First-principles data

| Compound | Functional | Result |
|---|---|---|
| P6_222 CrSi2 (10-10)/Fd-3m La2Hf2O7 (110) interface | r2SCAN+rVV10 | shortest distance across 1.70 Å |
| Fm-3m Au(100) on Pnma CaH2(001), fit 3 | r2SCAN+rVV10 | shortest distance across 1.72 Å; interface dipole 2.26 eV |
| I-42d SiO2 (100)/Pm-3m BaSnO3 (110) interface | r2SCAN+rVV10 | shortest distance across 1.63 Å |
| Cmcm NiB (111)/Ia-3 La2O3 (110) interface | r2SCAN+rVV10 | shortest distance across 1.37 Å; interface dipole 3.39 eV |
| Fm-3m ScS(100) on P63/mmc AuSn(0001) | r2SCAN+rVV10 | shortest distance across 2.72 Å |
| I4/mmm Mn3Ga(112) on P-3m1 CaMg2Sb2(0001) | r2SCAN+rVV10 | shortest distance across 2.71 Å; interface dipole 1.26 eV |
| Im-3m Fe (111)/P6_3/mmc Ti2AlC (0001) interface | r2SCAN+rVV10 | shortest distance across 2.39 Å |
| F-43m InP (100)/I-42d MgGeAs2 (001) interface | r2SCAN+rVV10 | shortest distance across 2.35 Å |
| Fm-3m Ir (100)/P-4m2 AlInAs2 (001) [zincblende (100)] interface | r2SCAN+rVV10 | shortest distance across 2.42 Å; interface dipole 1.83 eV |
| Pm-3m LaPd3(111) on Pnma LaYO3(110), fit 2 | r2SCAN+rVV10 | shortest distance across 2.30 Å; interface dipole 1.63 eV |
| R-3m SrSn2As2 (0001)/P-6m2 InSe (0001) interface | r2SCAN+rVV10 | shortest distance across 3.81 Å; interface dipole -0.51 eV |
| F-43m GaSb (100)/I-4m2 KGa3 (112) interface | r2SCAN+rVV10 | shortest distance across 2.46 Å |